## Mg6Pd2Ag (P-3m1)
r2SCAN results
resistivity–mean free path product along the worst axis: 10.8 ×10⁻¹⁶ Ω m²

## BaPdAg2In4 (R-3m)
r2SCAN results
unscreened free-carrier plasma energy ħω_p: 4.99 eV
lowest principal unscreened plasma frequency: 1.98 eV
lowest bulk plasmon energy: 10.35 eV
negative of the ratio of the real to the imaginary part of the permittivity at 633 nm: 0.18
total solar absorptance of an opaque surface: 36 %
T_vis of a 10 nm film: 26 %